Formula, Symmetry, System, Functional, Result
monoclinic AgAs2, P2_1/c, "temperature: 600, bands: hse06, carriers: electrons, doping: 19", "AMSET without the carriers' screening of phonons (r²SCAN's bands fitted to HSE06's, with spin-orbit coupling)", share of polar phonons in the pure crystal's scattering of electrons at 600 K 61 %; rate at which polar phonons scatter electrons in the pure crystal at 600 K 17.5 per ps; conductivity with 10¹⁹ electrons per cm³ at 600 K by AMSET 218 S/cm; Seebeck coefficient with 10¹⁹ electrons per cm³ at 600 K by AMSET -375 μV/K
rhombohedral Ba7Pd(BO3)6, R-3, -, r2SCAN, vibrational free energy (50 K) 83 meV/atom; vibrational free energy (100 K) 80 meV/atom; vibrational free energy (200 K) 69 meV/atom; vibrational free energy (298 K) 50 meV/atom; vibrational free energy (600 K) -40 meV/atom; vibrational free energy (1000 K) -212 meV/atom